First-principles data

PBEsol predicts that Sn$_{3}$Si$_{4}$C$_{3}$ (space group Cm, No. 8) has a volume of the unit cell (20 atoms) of 325.5 Å³.